Computed values

BeGeN2 in P-4m2 / r2SCAN+rVV10, under hydrostatic pressure / bulk modulus from hydrostatic compression: 217 GPa